Compound  Symmetry  Method  Remark  net magnetic moment [μB per formula unit]
LaNiO<sub>3</sub>  R-3, rhombohedral  r2SCAN meta-GGA  -  0.00
CoFeO<sub>4</sub>  Cmmm, orthorhombic  r2SCAN meta-GGA  -  3.0
MgTi<sub>36</sub>Si<sub>17</sub>N<sub>18</sub>  P-6m2, hexagonal  r2SCAN meta-GGA  -  0.00
Cs<sub>2</sub>LiPd<sub>3</sub>RhTe<sub>6</sub>  R-3m, rhombohedral  r2SCAN+rVV10  -  0.00
Y<sub>7</sub>MnAl<sub>24</sub>O<sub>48</sub>  P1, triclinic  r2SCAN meta-GGA  the magnetic order is undecided  4.0
Sr<sub>6</sub>PbFe<sub>4</sub>O<sub>10</sub>Cl<sub>6</sub>  P4/mmm, tetragonal  r2SCAN+U  -  0.00
Sr2CoCuP2  P-6m2  HSE06 hybrid DFT  doubtful: the run may have ended in a false, metastable or unconverged electronic or spin state; other calculations of this phase find no net moment  1.89
Cs<sub>2</sub>MnGeBr<sub>6</sub>  Fm-3m, cubic  r2SCAN+U+rVV10  -  0.00
Ti<sub>2</sub>InN MAX phase  -  r2SCAN meta-GGA  -  0.00
V<sub>2</sub>PtN  P6<sub>3</sub>/mmc, hexagonal  r2SCAN meta-GGA  -  0.00
CsBiTe<sub>2</sub>  R-3m, rhombohedral  HSEsol  -  0.00
Mn<sub>5</sub>Fe<sub>3</sub>N<sub>2</sub>  I4/mmm, tetragonal  DFT-LDA  another spin order may be lower  22.66
Hf3AlB4  P-6m2  r2SCAN meta-GGA  -  0.00
Na<sub>6</sub>GaGe<sub>2</sub>  C2/m, monoclinic  r2SCAN+rVV10  -  0.00
Mg<sub>3</sub>Sn<sub>2</sub>B<sub>4</sub>  P-3m1, trigonal  r2SCAN+rVV10  -  0.00
W<sub>4</sub>MoC<sub>5</sub>  P-6m2, hexagonal  r2SCAN meta-GGA  -  0.00
Co<sub>5</sub>PtAl<sub>2</sub>  Amm2, orthorhombic  DFT (PBEsol)  another spin order may be lower  6.41
MnPdTe  F-43m  r2SCAN+rVV10  -  0.00
Lu<sub>2</sub>IrCo  P4/mmm, tetragonal  vdW-DF-cx  -  0.36
Ba<sub>8</sub>InSn<sub>2</sub>  Immm, orthorhombic  r2SCAN meta-GGA  -  2.52
SrHf(AsO<sub>4</sub>)<sub>2</sub>  C2/m, monoclinic  r2SCAN meta-GGA  -  0.00
MnNi<sub>2</sub>O<sub>4</sub>  Fd-3m, cubic  DFT (PBE)  not the ground state; doubtful: the cells may be in different spin or electronic states, so their differences needn't come from the stated change  7.0
pyrochlore Y<sub>2</sub>Mn<sub>2</sub>O<sub>7</sub>  -  r2SCAN+U  -  6.00
Sr<sub>7</sub>FeIr<sub>2</sub>O<sub>12</sub>  R32, rhombohedral  r2SCAN meta-GGA  another spin order may be lower  4.05
PrAlH<sub>6</sub>  R-3m, rhombohedral  DFT (PBEsol)  other calculations of this phase find no net moment  2.0
TaMnNi3Rh3  Amm2  AM05  another spin order may be lower  4.28
CsMnGaF7  C2  r2SCANh  -  4.0
HfGe2  P4/nmm  r2SCAN meta-GGA  -  0.00
SrNdAlO<sub>4</sub>  Cmcm, orthorhombic  HSE06 hybrid DFT  4f moments left out  0.00
FeB-type MnB  Pnma  r2SCAN meta-GGA  -  2.02
Mg16Sn15SiP32  I-4  r2SCANh  -  0.00
chalcopyrite-type LiPN<sub>2</sub>  -  r2SCAN meta-GGA  -  0.00